TaCoPd2 [Amm2]
functional: r2SCAN meta-GGA
energy above hull: 108 meV/atom
cohesive energy: 5.47 eV/atom
states at Fermi level: 0.51 per eV per atom
unenhanced Sommerfeld coefficient: 4.76 mJ/(mol K²)
density: 13.13 g/cm³
formation energy with spin-orbit coupling: -0.250 eV/atom

ScFe4P2 [P42/mnm], (001) surface, 3.5 Å film
functional: PBEsol+DMFT
electronic heat capacity coefficient γ: 115.08 mJ/(mol K²)

Y3Al [P63/mmc]
functional: r2SCAN meta-GGA
energy above hull: 43 meV/atom
cohesive energy: 4.20 eV/atom
states at Fermi level: 0.92 per eV per atom
unenhanced Sommerfeld coefficient: 8.68 mJ/(mol K²)
density: 4.42 g/cm³

rhombohedral Bi2Te3 [R-3m]
functional: r²SCAN+rVV10, quasi-harmonic to first order, at constant pressure, with the electrons' part, if any
heat capacity at constant pressure at 300 K by r2SCAN: 124.5 J/(mol K)
lab value: heat capacity = 120.4 J/(mol K)

Li₂MgPd₂ZnGa₂ [P4̄m2]
functional: r2SCAN meta-GGA
energy above hull: 7 meV/atom
cohesive energy: 3.07 eV/atom
states at Fermi level: 0.28 per eV per atom
unenhanced Sommerfeld coefficient: 5.36 mJ/(mol K²)
density: 6.55 g/cm³

Y₅Se₇ [C2/m]
functional: r²SCAN+rVV10
energy above hull: 5 meV/atom
cohesive energy: 5.57 eV/atom
states at Fermi level: 0.13 per eV per atom
unenhanced Sommerfeld coefficient: 3.8 mJ/(mol K²)
density: 5.37 g/cm³

ZrPtSi3 [P2/m]
functional: r2SCAN meta-GGA
energy above hull: 76 meV/atom
cohesive energy: 5.74 eV/atom
states at Fermi level: 0.24 per eV per atom
unenhanced Sommerfeld coefficient: 2.80 mJ/(mol K²)
density: 7.39 g/cm³
formation energy with spin-orbit coupling: -0.661 eV/atom

YCoSb2 [P4/nmm]
functional: r2SCAN meta-GGA
energy above hull: 110 meV/atom
cohesive energy: 4.12 eV/atom
states at Fermi level: 0.37 per eV per atom
unenhanced Sommerfeld coefficient: 3.52 mJ/(mol K²)
density: 7.29 g/cm³
formation energy with spin-orbit coupling: -0.636 eV/atom

La₄RhPS₂ [P2/m]
functional: r²SCAN+rVV10
energy above hull: 98 meV/atom
cohesive energy: 5.87 eV/atom
states at Fermi level: 0.76 per eV per atom
unenhanced Sommerfeld coefficient: 14.40 mJ/(mol K²)
density: 5.94 g/cm³

Ag₅Zn₆Ga [Immm]
functional: r2SCAN meta-GGA
energy above hull: 42 meV/atom
cohesive energy: 2.17 eV/atom
states at Fermi level: 0.23 per eV per atom
unenhanced Sommerfeld coefficient: 6.4 mJ/(mol K²)
density: 8.93 g/cm³

europium hydride chloride (EuHCl) [P4/nmm]
functional: r2SCAN meta-GGA
vibrational entropy (50 K): 10.8 J/(mol K)
vibrational entropy (100 K): 31.8 J/(mol K)
vibrational entropy (200 K): 61.8 J/(mol K)
vibrational entropy (298 K): 82.2 J/(mol K)
vibrational entropy (600 K): 125.1 J/(mol K)
vibrational entropy (1000 K): 160.5 J/(mol K)

MgCdSe₂ [P4̄m2]
functional: r²SCAN+rVV10, harmonic
ratio of the lowest phonon gap's upper edge to its lower (1 if there is no gap) by r2SCAN: 1.31
zero-point energy by r2SCAN: 29.4 meV per atom
vibrational entropy at 298 K by r2SCAN: 150.4 J/(mol K)

Nb3Te [Pm-3n]
functional: r2SCAN meta-GGA
energy above hull: 29 meV/atom
cohesive energy: 5.62 eV/atom
states at Fermi level: 0.51 per eV per atom
unenhanced Sommerfeld coefficient: 4.76 mJ/(mol K²)
density: 9.22 g/cm³
formation energy with spin-orbit coupling: -0.224 eV/atom

ZnNi₅ [Cmmm], +3% uniaxial strain along [100]
functional: PBEsol+DMFT
electronic heat capacity coefficient γ: 65.76 mJ/(mol K²)

CrH₂C₄PO₄ [Cmce]
functional: r²SCAN+rVV10
isochoric heat capacity (50 K): 49 J/(mol K)
isochoric heat capacity (100 K): 88 J/(mol K)
isochoric heat capacity (200 K): 145 J/(mol K)
isochoric heat capacity (298 K): 184 J/(mol K)
isochoric heat capacity (600 K): 235 J/(mol K)
isochoric heat capacity (1000 K): 264 J/(mol K)

ScCoBN [P4/nmm], (100) surface, 4.9 Å film
functional: PBEsol+DMFT
electronic heat capacity coefficient γ: 11.924 mJ/(mol K²)

YPt2Cu [P4/mmm]
functional: r2SCAN meta-GGA
energy above hull: 63 meV/atom
cohesive energy: 5.69 eV/atom
states at Fermi level: 0.16 per eV per atom
unenhanced Sommerfeld coefficient: 1.52 mJ/(mol K²)
density: 13.5 g/cm³
formation energy with spin-orbit coupling: -0.815 eV/atom

La₃In₅S₁₂ [Ia3̄d]
functional: r²SCAN+rVV10
vibrational entropy (50 K): 80 J/(mol K)
vibrational entropy (100 K): 230 J/(mol K)
vibrational entropy (200 K): 482 J/(mol K)
vibrational entropy (298 K): 660 J/(mol K)
vibrational entropy (600 K): 992 J/(mol K)
vibrational entropy (1000 K): 1244 J/(mol K)

Mg₂Ni₉P₃ [C2/c]
functional: r2SCAN meta-GGA
energy above hull: 31 meV/atom
cohesive energy: 4.43 eV/atom
states at Fermi level: 0.54 per eV per atom
unenhanced Sommerfeld coefficient: 17.9 mJ/(mol K²)
density: 6.96 g/cm³

Mg₃ZnO₄ [P4̄3m]
functional: r2SCAN meta-GGA
isochoric heat capacity (50 K): 14.4 J/(mol K)
isochoric heat capacity (100 K): 48.0 J/(mol K)
isochoric heat capacity (200 K): 111.2 J/(mol K)
isochoric heat capacity (298 K): 147.2 J/(mol K)
isochoric heat capacity (600 K): 184.0 J/(mol K)
isochoric heat capacity (1000 K): 193.6 J/(mol K)

Hf3Zr3CoSb2 [P-62m]
functional: PBEsol+DMFT
electronic heat capacity coefficient γ: 17.037 mJ/(mol K²)

Mg₂TaAlB₈ [P6/mmm]
functional: r²SCAN, harmonic, at constant volume
harmonic heat capacity at 298 K by r2SCAN: 186 J/(mol K)

Ta₂GaC MAX phase
functional: r2SCAN meta-GGA
energy above hull: 0.0 meV/atom
cohesive energy: 7.17 eV/atom
states at Fermi level: 0.38 per eV per atom
unenhanced Sommerfeld coefficient: 3.52 mJ/(mol K²)
density: 13 g/cm³
formation energy with spin-orbit coupling: -0.578 eV/atom
lab value: density = 13.01 g/cm³ (X-ray diffraction)

CaIr2P [I41/amd]
functional: r2SCAN meta-GGA
energy above hull: 0.0 meV/atom
cohesive energy: 5.81 eV/atom
states at Fermi level: 0.20 per eV per atom
unenhanced Sommerfeld coefficient: 1.92 mJ/(mol K²)
density: 10.94 g/cm³
formation energy with spin-orbit coupling: -0.851 eV/atom

ReAl₆ [Cmcm]
functional: r2SCAN meta-GGA
energy above hull: 15 meV/atom
cohesive energy: 4.37 eV/atom
states at Fermi level: 0.20 per eV per atom
unenhanced Sommerfeld coefficient: 3.29 mJ/(mol K²)
density: 5.15 g/cm³
formation energy with spin-orbit coupling: -0.200 eV/atom
lab value: density = 5.1 g/cm³ (X-ray)

LaYGeS [R3m]
functional: r²SCAN+rVV10
energy above hull: 58 meV/atom
cohesive energy: 5.63 eV/atom
states at Fermi level: 0.21 per eV per atom
unenhanced Sommerfeld coefficient: 2.04 mJ/(mol K²)
density: 5.37 g/cm³

YMnSn2 [Pbam]
functional: r2SCAN meta-GGA
energy above hull: 0.0 meV/atom
cohesive energy: 3.96 eV/atom
states at Fermi level: 0.47 per eV per atom
unenhanced Sommerfeld coefficient: 4.44 mJ/(mol K²)
density: 6.83 g/cm³
formation energy with spin-orbit coupling: -0.498 eV/atom

Sr₂Au₃Zn₅ [Ibam]
functional: r2SCAN meta-GGA
energy above hull: 17 meV/atom
cohesive energy: 2.61 eV/atom
states at Fermi level: 0.43 per eV per atom
unenhanced Sommerfeld coefficient: 10.0 mJ/(mol K²)
density: 8.68 g/cm³
formation energy with spin-orbit coupling: -0.493 eV/atom

Ga₂BiAs [R3m]
functional: DFT (PBEsol)
entropy at 298.15 K: 159.56 J/(mol K)

TiFe₄Si₃ [P4/mmm], temperature: 300
functional: self-consistent phonons (a learned potential corrected by r²SCAN, on DFT's structure as the potential relaxed it when warm)
vibrational entropy at 300 K by SCPH in a potential corrected to r2SCAN: 147.2 J/(mol K)
temperature from which it is stable by SCPH in a potential corrected to r2SCAN: 0.0 K
anharmonicity σ, without zero-point motion, at 300 K by SCPH in a potential corrected to r2SCAN: 0.12

non-crystalline P₁₀Te₉₀
functional: r²SCAN+rVV10
remark: a learned potential made the glass
vibrational entropy at 300 K: 5.98 k_B per atom
zero-point energy: 19.0 meV/atom

InGa₄N₅ [Imm2]
functional: PET-OMAD-S (machine-learned potential)
lowest optical phonon at the zone centre (negative if imaginary): 94.56 cm⁻¹
mean linear thermal expansion coefficient at 300 K: 3.916 10⁻⁶/K
mean Grüneisen parameter at 300 K: 0.785
heat capacity at constant pressure at 300 K: 184.0 J/(mol K)
entropy at 298.15 K: 184.7 J/(mol K)